First-principles data

Task: estimate the DFT (r2SCAN) result for InLaSi$_{2}$ (space group No. 164) (-4.5% biaxial strain in the (11-20) plane).
Answer: strain perpendicular to the (11$\bar{2}$0) plane 4.839 %

Q: What does DFT (r2SCAN) give for Cu$_{11}$Ir (space group No. 189) (-1.5% biaxial strain in the (11-20) plane)?
A: The strain perpendicular to the (11$\bar{2}$0) plane is 1.677 %.